crystal, space group, method, unit cell volume [Å³], number of formula units Z
Sr2HfZrO6, I4/m, PBEsol, 271.8, 2